Within r²SCAN+rVV10, Mo5CrN6 (C2/m) is found to have a unit cell volume (24 atoms) of 235.9 Å³ and a volume per atom of 9.828 Å³.
Ba2SrO3 (#164) was studied in DFT-LDA, where its unit cell volume (Z = 1) equals 113.4 Å³.
CsGdS2 (#194) was studied in PET-OMat-S (machine-learned potential), where its unit cell volume equals 240.5 Å³, its number of formula units Z equals 2 and its volume per atom equals 30.07 Å³.
Within DFT (PBEsol), Pb2BeS2Se (#156) is found to have a unit cell volume (Z = 1) of 137.1 Å³.
Lu2AlGaW2O12 (#147) was studied in PET-OMAD-S (machine-learned potential), where its conventional cell volume equals 209.6 Å³, its number of formula units Z equals 1 and its volume per atom equals 11.64 Å³.
Rb2CdF2Cl2 (#139) was studied in r²SCAN+D3(BJ)-ATM, where its volume of the unit cell (14 atoms) equals 327.0 Å³ and its volume per atom equals 23.36 Å³.
Within DFT (PBE), HfRuSi2 (#51) is found to have a volume of the unit cell of 125.3 Å³ and a number of formula units Z of 2.
Fe2TiGa (#225) was studied in r2SCAN meta-GGA, where its unit cell volume (Z = 4) equals 211.8 Å³.
Within BLYP, thallium chloride (#221) is found to have a unit-cell volume (2 atoms) of 64.88 Å³ and a volume per atom of 32.44 Å³.
Within r2SCAN meta-GGA, PrCuGa2 (Cmmm) is found to have a volume of the unit cell of 315.7 Å³ and a number of atoms in the cell of 16.
MgCuPI (#123) was studied in PET-OMat-S (machine-learned potential), where its cell volume equals 83.37 Å³ and its number of atoms in the cell equals 4.
V2Ag4GaSi (#166) was studied in SevenNet-l3i5 (machine-learned potential), where its volume of the unit cell (hexagonal axes, 24 atoms) equals 394.0 Å³.
Within MACE-MPA-0 (machine-learned potential), Mo2CrSi6 (C222) is found to have a conventional cell volume of 235.2 Å³, a number of atoms in the cell of 18 and a volume per atom of 13.06 Å³.
Within PET-MAD-S 1.6 (machine-learned potential), LaAgF4 (P4/mmm) is found to have a volume of the unit cell (6 atoms) of 94.92 Å³ and a volume per atom of 15.82 Å³.
Li3MnSbO6 (C2) was studied in r²SCAN+U, where its volume of the unit cell equals 219.8 Å³ and its number of formula units Z equals 2.
K2FeC4O4 (#70) was studied in r2SCAN meta-GGA, where its unit cell volume equals 1467 Å³ and its number of atoms in the cell equals 88.